Calculated properties

We ran HSE on HgV$_{2}$(P$_{2}$O$_{7}$)$_{2}$ [P$\bar{1}$, No. 2] and found that its high-frequency dielectric constant ε$_{∞}$ is 3.08, its refractive index is 1.75, its birefringence is 0.103, its sub-gap reflectivity R is 0.075 and its electronic polarisability is 25.5 Å³ per formula unit.
We ran r2SCAN and PBEsol+U on BiMgIrO6 [P-31c] and found that its high-frequency dielectric constant ε$_{∞}$ is 38.3, its ionic dielectric constant ε$_{ion}$ is 20.4, its refractive index is 6.19, its birefringence is 3.598, its sub-gap reflectivity R is 0.521 and its electronic polarisability is 23.8 Å³ per formula unit.
We ran HSE on GeRuSe [Pmn2$_{1}$, No. 31] and found that its high-frequency dielectric constant ε$_{∞}$ is 16.3, its refractive index is 4.04, its birefringence is 0.437, its sub-gap reflectivity R is 0.364 and its electronic polarisability is 10.4 Å³ per formula unit.
We ran r²SCAN on Na$_{5}$(CN$_{2}$)$_{2}$(N$_{3}$) [I4/mmm, No. 139] and found that its high-frequency dielectric constant ε$_{∞}$ is 2.69, its lowest optical phonon frequency is 96 1/cm, its highest phonon frequency at Γ with the non-analytical term correction is 2214 1/cm and its 1/ε$_{∞}$ − 1/ε_0 is 0.223.
We ran HSE on Al(SO$_{4}$)F [C2/c, No. 15] and found that its high-frequency dielectric constant ε$_{∞}$ is 2.37, its refractive index is 1.54, its birefringence is 0.041, its sub-gap reflectivity R is 0.045 and its electronic polarisability is 5.72 Å³ per formula unit.
When ZnAl$_{2}$SeS$_{3}$ [P1, No. 1] is calculated with HSE, the high-frequency dielectric constant ε$_{∞}$ is 4.85, the refractive index is 2.20, the birefringence is 0.016, the sub-gap reflectivity R is 0.141 and the electronic polarisability is 20.4 Å³ per formula unit.
When Re$_{2}$O$_{5}$(SO$_{4}$)$_{2}$ [Pba2, No. 32] is calculated with r2SCAN and r2SCAN+rVV10, the high-frequency dielectric constant ε$_{∞}$ is 3.21, the ionic dielectric constant ε$_{ion}$ is 5.42, the refractive index is 1.79, the birefringence is 0.189, the sub-gap reflectivity R is 0.080 and the electronic polarisability is 23.9 Å³ per formula unit.
We ran r2SCAN+U+rVV10 and HSE06 on MoN$_{2}$F$_{4}$ [P$\bar{1}$, No. 2] and found that its high-frequency dielectric constant ε$_{∞}$ is 2.17, its refractive index is 1.47, its birefringence is 0.198, its sub-gap reflectivity R is 0.036, its electronic polarisability is 7.32 Å³ per formula unit and its maximum polar-mode LO frequency ω$_{LO}$ is 738 1/cm.
We ran HSE on bismuth selenochloride (BiSeCl) [Pnma, No. 62] and found that its high-frequency dielectric constant ε$_{∞}$ is 7.77, its refractive index is 2.79, its birefringence is 0.476, its sub-gap reflectivity R is 0.223 and its electronic polarisability is 13.2 Å³ per formula unit.
We ran HSE on MgZn2WO6 [R3] and found that its high-frequency dielectric constant ε$_{∞}$ is 4.27, its refractive index is 2.07, its birefringence is 0.017, its sub-gap reflectivity R is 0.121 and its electronic polarisability is 13.3 Å³ per formula unit.
When NaCa$_{2}$IO$_{6}$ [P2$_{1}$/c, No. 14] is calculated with r²SCAN, the high-frequency dielectric constant ε$_{∞}$ is 3.16, the ionic dielectric constant ε$_{ion}$ is 7.09, the refractive index is 1.78, the birefringence is 0.025, the sub-gap reflectivity R is 0.079 and the electronic polarisability is 12.7 Å³ per formula unit.
When germanium difluoride (GeF$_{2}$) [P2$_{1}$2$_{1}$2$_{1}$, No. 19] is calculated with r2SCAN and r2SCAN+rVV10, the high-frequency dielectric constant ε$_{∞}$ is 3.04, the ionic dielectric constant ε$_{ion}$ is 15.4, the refractive index is 1.74, the birefringence is 0.076, the sub-gap reflectivity R is 0.073 and the electronic polarisability is 4.42 Å³ per formula unit.